Compound	Space group	Theory	Volume of the unit cell (hexagonal axes, Z = 9) [Å³]
LaNi3 intermetallic	No. 166	r2SCAN meta-GGA	540.7